First-principles data

Q: What does r2SCAN+U and HSE06 give for CaInMo$_2$O$_8$ (I-4)?
A: The static dielectric constant is 17.

Task: estimate the DFT (r2SCAN) result for BiNbO4 (C2/c).
Answer: static dielectric constant 60
In experiments on BiNbO4 (phase not stated), the static permittivity is 43 (ceramic, at microwave frequency, Nb may be partly substituted by V).

Task: estimate the DFT (r2SCAN) result for zinc-blende SeZn (+1.5% uniaxial strain along [110]).
Answer: static dielectric constant 10
In experiments on unstrained SeZn (cubic, F-43m), the static permittivity is 9.1 (300 K).

Task: estimate the DFT-PBEsol result for Li$_2$NaRh$_3$Se$_6$ (R-3) (remark: doubtful).
Answer: static dielectric constant 23

Task: estimate the DFT (r2SCAN) result for pyrite-type MgSe$_2$.
Answer: static dielectric constant 10

Q: What does r2SCAN+U and HSE06 give for Cl$_4$CrNa$_2$ (P2$_1$/c)?
A: The static dielectric constant is 7.

Q: What does r2SCAN and r2SCAN+rVV10 give for ordered Mg$_{0.5}$Cd$_{0.5}$SnP$_2$ (I-4)?
A: The static dielectric constant is 12.

Q: What does DFT-PBEsol give for Rb$_3$SeTaTe$_3$ (R3m)?
A: The static dielectric constant is 9.

Q: What does DFT (r2SCAN) give for ordered Cs$_{1.5}$K$_{0.5}$LiP (Pm) (+3.38% shear strain between [001] and [010])?
A: The static dielectric constant is 14.

Q: What does DFT (r2SCAN) give for Ba$_3$O$_6$Sb$_2$ (P-1)?
A: The static dielectric constant is 17.

Q: What does DFT (r2SCAN) give for Ba2SiO4 (P21/m)?
A: The static dielectric constant is 11.

Q: What does DFT-PBEsol give for AlB$_3$GaN$_5$ (R3m) (+0.75% biaxial strain in the (0001) plane)?
A: The static dielectric constant is 10.